With DFT (PBEsol), we obtain for Rb2LiIrBr6 (P-3m1) a unit-cell volume of 295.7 Å³ and a number of formula units Z of 1.
With r2SCAN meta-GGA, we obtain for Ni₃AgSn₃ (Cm) a conventional cell volume of 240.3 Å³ and a number of formula units Z of 2.
With PET-OMat-S (machine-learned potential), we obtain for PtNiCo₂ (P4mm) a cell volume V of 49.00 Å³ and a number of atoms in the cell of 4.
Calculations on Ba₂AgZn₆Ga (C2/m) with r2SCAN meta-GGA yield a unit cell volume (Z = 2) of 460.4 Å³.
Calculations on In₂CN₂O₂ (P6₃/mmc) with BEEF-vdW yield a unit-cell volume of 183.3 Å³, a number of formula units Z of 2 and a volume per atom of 13.09 Å³.
Calculations on In₂Bi₂Se₅ (P3̄m1) with rVV10 yield a cell volume V (9 atoms) of 255.6 Å³.
Calculations on Ta₂Nb₂CN₃ (Pmm2) with DFT (PBEsol) yield a volume of the conventional unit cell (Z = 1) of 86.28 Å³.
Calculations on BaGe2Si2 (P-3m1) with DFT-LDA yield a cell volume V (Z = 1) of 115.8 Å³.
Calculations on Ta₂Nb₂AsP₃ (Cm) with optB88-vdW yield a unit cell volume of 265.6 Å³ and a number of formula units Z of 2.
With HSE06 hybrid DFT, we obtain for B2 CoGa (Pm-3m) a cell volume V of 22.88 Å³, a number of atoms in the cell of 2 and a volume per atom of 11.44 Å³.
With OFR2, we obtain for AgNaIn₂Te₄ (I4̄2m) a volume of the conventional unit cell (Z = 2) of 558.8 Å³.
With r2SCAN+rVV10, we obtain for LaAg(IO₃)₄ (Cc) a conventional cell volume of 2285 Å³ and a number of atoms in the cell of 144.
Calculations on CsHg₂ (Imma) with r2SCAN+rVV10 yield a cell volume (Z = 4) of 431.0 Å³ and a volume per atom of 35.92 Å³.
Calculations on AuCu3-type YIn3 (Pm-3m) with r2SCAN meta-GGA yield a unit-cell volume of 98.20 Å³, a number of formula units Z of 1 and a volume per atom of 24.55 Å³.
With MACE-MPA-0+D3(BJ) (machine-learned potential), we obtain for AgAlS₂ (P3m1) a unit cell volume (4 atoms) of 72.27 Å³.
Calculations on La₂CuAlO₆ (R3̄) with r2SCANh yield a unit-cell volume (hexagonal axes) of 335.7 Å³ and a number of formula units Z of 3.
Calculations on Cu₄Si₃ (R3̄m) with r2SCAN meta-GGA yield a unit cell volume (hexagonal axes) of 1814 Å³ and a number of atoms in the cell of 126.
With BEEF-vdW, we obtain for Sn₂Pb₃S₂Te₃ (Cm) a unit cell volume (Z = 2) of 652.5 Å³.
Calculations on Ta₃TiRh₄ (I4/mmm) with PET-OMat-S (machine-learned potential) yield a volume of the unit cell (16 atoms) of 251.4 Å³.
Calculations on SnTiO₄ (Pmn2₁) with DFT (PBE) yield a unit cell volume (Z = 2) of 139.7 Å³.
With r2SCAN+rVV10, we obtain for InGaS₂ (R3m) a cell volume V (hexagonal axes) of 286.3 Å³ and a number of formula units Z of 3.
With r2SCAN meta-GGA, we obtain for Zn3RuO5 (Pmm2) a volume of the conventional unit cell (Z = 8) of 816.5 Å³.
Calculations on MgBe4SSe4 (R3m) with PET-OMAD-S (machine-learned potential) yield a volume of the conventional unit cell (hexagonal axes) of 538.1 Å³ and a number of formula units Z of 3.
Calculations on Ni₂AgAl₃ (P3m1) with r2SCAN+rVV10 yield a conventional cell volume of 82.03 Å³, a number of formula units Z of 1 and a volume per atom of 13.67 Å³.